We ran r²SCAN+rVV10 on Y4AlSe2 [Cmcm] and found that its energy above hull (E_hull) is 34 meV per atom, its crystal binding energy relative to isolated atoms is 5.09 eV/atom, its DOS(EF) is 0.64 per eV per atom, its unrenormalised electronic heat capacity coefficient is 10.50 mJ/(mol K²) and its theoretical density is 4.90 g/cc.
We ran r²SCAN+U on Cr2SiO4 [Fddd] and found that its isochoric heat capacity CV at T = 50 K is 14.7 J/(mol K), its isochoric heat capacity CV at T = 100 K is 46.9 J/(mol K), its isochoric heat capacity CV at T = 200 K is 95.2 J/(mol K), its isochoric heat capacity CV at T = 298 K is 122.5 J/(mol K), its isochoric heat capacity CV at T = 600 K is 156.1 J/(mol K) and its isochoric heat capacity CV at T = 1000 K is 167.3 J/(mol K).
We ran r2SCAN on Mg1 S6 Ta3 [P6322] and found that its energy above hull (E_hull) is 0.0 meV per atom, its crystal binding energy relative to isolated atoms is 5.71 eV/atom, its DOS(EF) is 0.30 per eV per atom, its unrenormalised electronic heat capacity coefficient is 7.1 mJ/(mol K²), its theoretical density is 6.73 g/cc and its heat of formation with spin-orbit effects included is -1.374 eV/atom.
When VWGeSi3 [P4mm] is calculated with PBEsol+DMFT, the electronic specific heat coefficient is 5.046 mJ/(mol K²).
We ran r²SCAN+rVV10 on InSn2Se3 [Immm] and found that its energy above hull (E_hull) is 76 meV per atom, its crystal binding energy relative to isolated atoms is 3.41 eV/atom, its DOS(EF) is 0.23 per eV per atom, its unrenormalised electronic heat capacity coefficient is 3.30 mJ/(mol K²), its theoretical density is 6.23 g/cc and its heat of formation with spin-orbit effects included is -0.452 eV/atom.
We ran r2SCAN on Al1 C2 Cr3 [P63/mmc] and found that its energy above hull (E_hull) is 34 meV per atom, its crystal binding energy relative to isolated atoms is 4.94 eV/atom, its DOS(EF) is 0.59 per eV per atom, its unrenormalised electronic heat capacity coefficient is 8.34 mJ/(mol K²) and its theoretical density is 5.26 g/cc.
We ran r2SCAN on Ga2 Mg1 Zn4 [P-1] and found that its energy above hull (E_hull) is 73 meV per atom, its crystal binding energy relative to isolated atoms is 1.90 eV/atom, its DOS(EF) is 0.24 per eV per atom, its unrenormalised electronic heat capacity coefficient is 3.99 mJ/(mol K²) and its theoretical density is 6.14 g/cc.
When Al1 Ca4 Mg3 [P4/mmm] is calculated with r2SCAN, the energy above hull (E_hull) is 43 meV per atom, the crystal binding energy relative to isolated atoms is 2.25 eV/atom, the DOS(EF) is 0.65 per eV per atom, the unrenormalised electronic heat capacity coefficient is 12.32 mJ/(mol K²) and the theoretical density is 1.82 g/cc.